rigid-ion Morse (force field) gives Zn4GeSiO8 [I-4, No. 82] a unit cell volume of 327.7 Å³ and a number of atoms in the cell of 28. SevenNet-l3i5 (machine-learned potential) predicts that In2ScAlO6 [R-3, No. 148] has a unit cell volume (hexagonal axes, Z = 3) of 347.2 Å³ and a volume per atom of 11.57 Å³. r²SCAN+rVV10 gives InSeO3F [P2_1/m, No. 11] a unit cell volume (12 atoms) of 177.6 Å³. r²SCAN+rVV10 predicts that Sr5CaBr12 [C2/m, No. 12] has a unit cell volume of 1282 Å³ and a number of atoms in the cell of 36. GGA-PBE predicts that LaFeO3 [Imma, No. 74] (remark: doubtful) has a unit cell volume of 240.1 Å³, a number of formula units Z of 4 and a volume per atom of 12.01 Å³. SevenNet-l3i5 (machine-learned potential) predicts that InAl [R-3m, No. 166] has a unit cell volume (hexagonal axes) of 131.0 Å³ and a number of formula units Z of 3. PET-OMAD-S (machine-learned potential) predicts that CuPd5Au6In4 [Fmmm, No. 69] has a unit cell volume of 1052 Å³ and a number of formula units Z of 4. r²SCAN predicts that Li2Ag3 [I4/mmm] has a unit cell volume of 159.1 Å³ and a number of atoms in the cell of 10. r²SCAN+U predicts that Ni3TiO5 [R-3m] has a unit cell volume (hexagonal axes) of 2190 Å³ and a number of atoms in the cell of 216. GGA-PBEsol predicts that RuPtP [F-43m] has a unit cell volume (Z = 4) of 171.5 Å³ and a volume per atom of 14.29 Å³. r²SCAN+rVV10 gives Y2GaAs [Cmcm] a unit cell volume (Z = 4) of 388.5 Å³. r²SCAN predicts that Ca2MoN3 [P-1, No. 2] has a unit cell volume of 180.7 Å³ and a number of atoms in the cell of 12. r²SCAN predicts that Bi4Ti9O18 [P-1, No. 2] has a unit cell volume (Z = 2) of 1009 Å³. r²SCAN+rVV10 gives Fr2NiH4 [I4/mmm, No. 139] a unit cell volume of 327.6 Å³, a number of formula units Z of 2 and a volume per atom of 23.40 Å³. GGA-PBE gives TaNb2C3 [P-6m2, No. 187] a unit cell volume of 159.1 Å³, a number of atoms in the cell of 12 and a volume per atom of 13.26 Å³. rev-vdW-DF2 predicts that PbSi3C2Ge2 [P3m1, No. 156] has a unit cell volume (Z = 2) of 264.5 Å³ and a volume per atom of 16.53 Å³.